Computed values

At the HSE level, Zn7S5Te2 (space group R3m) shows an enthalpy of formation of -0.81 eV/atom. According to r²SCAN, Mn1 O1 Sb1 Sm1 (space group P4/nmm) has an enthalpy of formation of -1.95 eV/atom. At the MACE-MPA-0 (machine-learned potential) level, Mo1 Ru3 (space group P63/mmc) shows an enthalpy of formation of -0.06 eV/atom. At the MACE-MPA-0 (machine-learned potential) level, TiPd4 (space group I4/m) shows an enthalpy of formation of -0.50 eV/atom. Experiment gives AgGaS2 (I-42d) a formation enthalpy of -302.8 kJ/mol (298 K, EMF). According to HSE, chalcopyrite AgGaS2 (space group I-42d) has an enthalpy of formation of -0.63 eV/atom. According to r²SCAN, Fe3 Mn1 Ta2 (space group P63/mmc) has an enthalpy of formation of -0.08 eV/atom. At the r²SCAN level, Hf1 Mo2 Nb6 (space group C2/m) shows an enthalpy of formation of -0.05 eV/atom. According to r²SCAN+D4, Al1 Bi1 O3 (space group Pcca) has an enthalpy of formation of -2.32 eV/atom. According to r²SCAN, Al5 Cu4 Ni1 (space group C2/m) has an enthalpy of formation of -0.32 eV/atom. According to SCAN, Br1 Cl1 H2 O2 Sr2 (space group P3m1) has an enthalpy of formation of -2.32 eV/atom. According to r²SCAN, B3 Be8 Li3 O16 Zn2 (space group Pc) has an enthalpy of formation of -2.62 eV/atom. At the HSE level, Ca1 Ge1 Mg1 (space group P4/nmm) shows an enthalpy of formation of -0.58 eV/atom. At the r²SCAN+U+rVV10 level, Br5 Cu1 Li1 Na2 (space group Cmc21) shows an enthalpy of formation of -1.28 eV/atom. According to r²SCAN, O16 Pt1 Ti7 (space group P-42m) has an enthalpy of formation of -2.94 eV/atom. According to r²SCAN, Al1 Co1 Ir1 V1 (space group F-43m) has an enthalpy of formation of -0.67 eV/atom. At the HSE level, Ca3 O7 Re2 (space group I4/mmm) (remark: doubtful: it includes the strain energy of another functional's geometry) shows an enthalpy of formation of -2.07 eV/atom. According to PET-MAD-S 1.6 (machine-learned potential), Hg1 Mg2 Te5 Zn2 (space group I-4m2) has an enthalpy of formation of -0.70 eV/atom. At the r²SCAN level, La1 Ni1 Zr2 (space group P4/mmm) shows an enthalpy of formation of -0.03 eV/atom. According to HSE, Cs3RbK2BiAs (space group P3m1) (1 + 1 superlattice) has an enthalpy of formation of -0.36 eV/atom. At the r²SCAN level, Cd1 Na2 S4 Si1 (space group I-4) shows an enthalpy of formation of -1.08 eV/atom. At the r²SCAN level, ZnTiTeO6 (space group P-31c) shows an enthalpy of formation of -1.90 eV/atom. According to SevenNet-0 (machine-learned potential), BeZn3S2Se2 (space group R3m) has an enthalpy of formation of -0.78 eV/atom. According to SevenNet-0+D3(BJ) (machine-learned potential), C1 Ga2 V3 (space group P4132) has an enthalpy of formation of -0.43 eV/atom. Experimentally, AlCl3 (C2/m) has a formation enthalpy of -705.8 kJ/mol (298 K). According to HSE, AlCl3 (space group R-3c) has an enthalpy of formation of -1.49 eV/atom. According to r²SCAN, Fe (space group Cmcm) has an enthalpy of formation of 0.12 eV/atom. According to LDA, Al2 In1 N5 Sc2 (space group R3m) has an enthalpy of formation of -1.48 eV/atom. At the rVV10 level, Bi8 S3 Te9 (space group Pm) shows an enthalpy of formation of -0.23 eV/atom. According to r²SCAN+rVV10, Mg1 Rb1 Sc1 Se3 (space group P21/m) has an enthalpy of formation of -1.69 eV/atom. According to GGA-PBEsol, Ag1 Cl6 Cu1 Na1 Sc1 (space group R3) has an enthalpy of formation of -1.40 eV/atom. At the BEEF-vdW level, Ga2 Hf1 Pd9 (space group P4/mmm) shows an enthalpy of formation of -0.59 eV/atom. At the r²SCAN level, TiAgZn2 (space group P4/mmm) shows an enthalpy of formation of -0.15 eV/atom. At the GGA-PBEsol level, Au1 Ga1 O1 S1 (space group P21/c) shows an enthalpy of formation of -0.88 eV/atom.